DFT results

With DFT (LDA), we obtain for PbPd2La (space group No. 123) a volume of the unit cell of 83.49 Å³ and a number of atoms in the cell of 4.
With r2SCAN+rVV10, we obtain for ZnC2O4·2H2O (space group No. 15) a volume of the unit cell of 463.3 Å³ and a number of formula units Z of 4.
With DFT (r2SCAN), we obtain for TiHf2N4 (space group No. 62) a volume of the unit cell of 319.8 Å³ and a number of formula units Z of 4.
Calculations on La5ZnPb3 (space group P63/mcm) with vdW-DF3-opt1 yield a volume of the unit cell of 557.1 Å³ and a number of formula units Z of 2.
With SevenNet-0 (machine-learned potential), we obtain for Ni2Pt2Fe (space group No. 12) a volume of the unit cell (10 atoms) of 131.4 Å³.
Calculations on V2Re2S7Se (space group No. 6) with PBE+D3(BJ) yield a volume of the unit cell of 200.3 Å³ and a number of formula units Z of 1.
Calculations on Zn3Cd2MgS6 (space group No. 156) with hybrid DFT (HSE06) yield a volume of the unit cell (12 atoms) of 265.7 Å³ and a volume per atom of 22.14 Å³.
With PW91, we obtain for GaInAs2 (space group No. 156) a volume of the unit cell of 213.1 Å³, a number of formula units Z of 2 and a volume per atom of 26.64 Å³.
With DFT (LDA), we obtain for wurtzite MgTe a volume of the unit cell (Z = 2) of 130.1 Å³.
With DFT (r2SCAN), we obtain for CuLuBaS2Te (space group No. 63) a volume of the unit cell (24 atoms) of 639.5 Å³.
Calculations on AlRhW2 (space group No. 139) with vdW-DF-cx yield a volume of the unit cell (Z = 2) of 117.8 Å³.
With DFT-PBE, we obtain for Al2Ir3Th (space group No. 191) a volume of the unit cell of 105.2 Å³ and a number of atoms in the cell of 6.
With HSE06+D3(BJ), we obtain for 1T-NbSe2 (space group No. 164) a volume of the unit cell of 59.67 Å³ and a number of atoms in the cell of 3.
With HSE06+D3(BJ), we obtain for Sb (space group No. 166) a volume of the unit cell (hexagonal axes, 12 atoms) of 354.2 Å³.
With DFT-PBEsol, we obtain for quartz (SiO2) (space group No. 154) a volume of the unit cell (9 atoms) of 115.5 Å³.
With DFT (r2SCAN), we obtain for Ga4Rh (space group No. 114) a volume of the unit cell (10 atoms) of 160.7 Å³.
Calculations on TiZr3S8 (space group No. 65) with DFT (r2SCAN) yield a volume of the unit cell of 537.5 Å³, a number of formula units Z of 2 and a volume per atom of 22.40 Å³.
Calculations on Si with DFT (r2SCAN) yield a volume of the unit cell (8 atoms) of 161.4 Å³.
Calculations on Hg3PbS4 (space group No. 215) with DFT (LDA) yield a volume of the unit cell (Z = 1) of 215.9 Å³.
With PET-OMat-S+D3(BJ) (machine-learned potential), we obtain for Sn2ZrHfS8 (space group No. 10) a volume of the unit cell of 267.4 Å³, a number of formula units Z of 1 and a volume per atom of 22.29 Å³.
With DFT (r2SCAN), we obtain for Cu3BaO4 (space group No. 65) a volume of the unit cell (16 atoms) of 239.0 Å³ and a volume per atom of 14.94 Å³.
Calculations on ScTlO2 (space group No. 46) with hybrid DFT (HSE06) yield a volume of the unit cell of 292.9 Å³ and a number of formula units Z of 4.
Calculations on NbTaAgLiO6 (space group No. 146) with DFT-PBEsol yield a volume of the unit cell (hexagonal axes) of 342.0 Å³, a number of formula units Z of 3 and a volume per atom of 11.40 Å³.
With DFT (r2SCAN), we obtain for AcBaNa3O4 (space group No. 8) a volume of the unit cell (Z = 2) of 327.4 Å³ and a volume per atom of 18.19 Å³.